monoclinic intermetallic Hf3Au2Al4 (C2/m) was studied in r2SCAN, where its bulk modulus equals 138 GPa.
Within PBEsol, monoclinic intermetallic VZn2CdGa3 (C2/m) is found to have a bulk modulus of 99 GPa.
Within r2SCAN+U, rhombohedral MgNiO2 (magnesium nickel oxide) (R-3m) is found to have a bulk modulus of 189 GPa.
Within PBEsol, HgHfI6 (R-3) is found to have a bulk modulus of 20 GPa.
tetragonal CuGa2Se4 (copper gallium selenide) (P-42m) was studied in r2SCAN, where its bulk modulus equals 48 GPa.
Within r2SCAN, cubic Al3 Cl1 Li4 O12 Si3 (P-43n) is found to have a bulk modulus of 58 GPa.
orthorhombic Ti5B6 (titanium boride) (Cmmm) was studied in r2SCAN, where its bulk modulus equals 226 GPa.
Within r2SCAN+rVV10, C26H38CuN4O8 (P1) is found to have a bulk modulus of 14 GPa.
Within MACE-MPA-0 (machine-learned potential), cubic Zn3PbSe4 (zinc lead selenide) (Pm-3m) is found to have a bulk modulus of 63 GPa.
orthorhombic intermetallic FeRhIr4 (Pmmm) was studied in r2SCAN, where its bulk modulus equals 315 GPa.
Within PBEsol, tetragonal CrMoB (chromium molybdenum boride) (P4/nbm) (2 + 2 superlattice) is found to have a bulk modulus of 305 GPa.
Within MACE-MPA-0 (machine-learned potential), monoclinic intermetallic Ti3Nb2V2 (C2/m) is found to have a bulk modulus of 117 GPa.
monoclinic O6 Sb1 V1 Y1 (Cc) was studied in r2SCAN+U, where its bulk modulus equals 159 GPa.
BiTi4S8 (C2) was studied in r2SCAN, where its bulk modulus equals 53 GPa.
Within r2SCAN, orthorhombic Eu2Si (europium silicide) (Pnma) is found to have a bulk modulus of 33 GPa.
tetragonal intermetallic Mg5GaSn (P4/mmm) was studied in PET-OMAD-S (machine-learned potential), where its bulk modulus equals 41 GPa.